DFT results

crystal; symmetry; functional; remark; result
RuPdNi2Ge4; Pm, #6; DFT-PBEsol; -; "unit-cell volume 113.6 Å³; number of atoms in the cell 8"
K2Mn2CrS4; Ibam, #72; r²SCAN+rVV10; -; "unit-cell volume 807.8 Å³; number of atoms in the cell 36"
WAs2; P63/mmc, #194; AM05; -; "unit-cell volume (6 atoms) 112.5 Å³; volume per atom 18.74 Å³"
InSbS3; C2/m, #12; HSE06+D3(BJ); -; "unit-cell volume 462.1 Å³; number of atoms in the cell 20; volume per atom 23.11 Å³"
Nb4CuIn; I422, #97; SCAN+rVV10; -; "unit-cell volume 210.7 Å³; number of formula units Z 2"
MgCdSe2; Pna21, #33; hybrid DFT (HSE06); -; "unit-cell volume 441.8 Å³; number of formula units Z 4"
CsMgAlF6; Imma, #74; DFT-PBE; -; "unit-cell volume (36 atoms) 534.2 Å³; volume per atom 14.84 Å³"
Hf3SSe5; R3, #146; optB88-vdW; -; "unit-cell volume (hexagonal axes) 679.7 Å³; number of formula units Z 3"
MoRh5; Cmmm; hybrid DFT (HSE06); -; "unit-cell volume 164.7 Å³; number of formula units Z 2"
MnPd2; C2/m, #12; WC; not the ground state; "unit-cell volume 174.5 Å³; number of atoms in the cell 12"
antiperovskite La3InN; Pm-3m, #221; DFT-PBEsol; -; "unit-cell volume 129.8 Å³; number of formula units Z 1"
HfTaGe; Ima2, #46; DFT (LDA); -; unit-cell volume (12 atoms) 206.7 Å³
Ge; -; DFT-PBEsol; -; "unit-cell volume 187.6 Å³; number of atoms in the cell 8"
Ba2Cd9Zn8; R-3m, #166; DFT (r2SCAN); -; unit-cell volume (hexagonal axes, 57 atoms) 1220 Å³
CH4; I-43m, #217; PET-MAD-S 1.6+D3(BJ) (machine-learned potential); -; unit-cell volume (Z = 2) 92.50 Å³
LiMg3; Fm-3m, #225; PET-OMAD-S (machine-learned potential); -; unit-cell volume (Z = 4) 340.0 Å³
Zn8In7BP8S8; P1; hybrid DFT (HSE06); -; unit-cell volume (32 atoms) 700.5 Å³
In2Sc2Zr; I4/mmm, #139; TM; -; unit-cell volume (10 atoms) 229.3 Å³
Cu2O(SO4); C2/m, #12; MS2; -; "unit-cell volume 385.6 Å³; number of formula units Z 4; volume per atom 12.05 Å³"
ZnMoO4; P2/c; r²SCAN+rVV10; -; "unit-cell volume 129.5 Å³; number of formula units Z 2"
KEuP4O12; P21, #4; DFT (r2SCAN); -; "unit-cell volume 485.6 Å³; number of formula units Z 2"
Ba4Ga2HfTeO12; R-3m, #166; HSEsol; -; unit-cell volume (hexagonal axes, 60 atoms) 781.2 Å³
L12 TiPt3; Pm-3m; DFT (r2SCAN); -; "unit-cell volume 60.44 Å³; number of atoms in the cell 4; volume per atom 15.11 Å³"
BaIn2O4; I4/mmm, #139; MACE-MPA-0+D3(BJ) (machine-learned potential); -; unit-cell volume (Z = 2) 214.9 Å³